r2SCAN+rVV10 predicts that TmNiSb(110) [F-43m] on CaF2(110) [Fm-3m] has a work of separation W_sep of 0.832 J/m², a shortest interatomic distance across the interface of 2.20 Å and an interface dipole of 2.68 eV.
r2SCAN+rVV10 gives Au(111) [Fm-3m] on LuIr2(111) [Fd-3m] a work of separation W_sep of 3.76 J/m², a shortest interatomic distance across the interface of 2.74 Å and a contact potential difference Φ(Au) − Φ(LuIr2) of 1.09 eV.
r2SCAN+rVV10 gives Fm-3m NaBr(110) on C2/c Ba2ZnO3(010), fit 2 a work of separation W_sep of 0.493 J/m², a shortest interatomic distance across the interface of 2.27 Å and an interface dipole of 2.40 eV.
r2SCAN+rVV10 predicts that F-43m LiAlGe(110) on F-43m AlSb(110) has a work of separation W_sep of 1.65 J/m², a shortest interatomic distance across the interface of 2.53 Å and an interface dipole of -0.453 eV.
r2SCAN+rVV10 predicts that TaSi2(10-10) [P6_422] on NiSi2(110) [Fm-3m] has a work of separation W_sep of 2.79 J/m², a shortest interatomic distance across the interface of 2.36 Å and a contact potential difference Φ(TaSi2) − Φ(NiSi2) of -0.91 eV.
r2SCAN+rVV10 gives Cu(110) [Fm-3m] on InGaAs2(100) [P-4m2] [zincblende (110)] (remark: this method failed a lab check: work of separation) a work of separation W_sep of 1.73 J/m².
r2SCAN+rVV10 gives ScGe(010) [Cmcm] on BeO2H2(011) [P2_12_12_1] (remark: this method failed a lab check: work of separation) a work of separation W_sep of 0.74 J/m².
r2SCAN+rVV10 predicts that V2O5(001) [P2_1/m] on K3Bi(0001) [P6_3/mmc] has a work of separation W_sep of 2.00 J/m², a shortest interatomic distance across the interface of 2.55 Å and an interface dipole of 4.84 eV.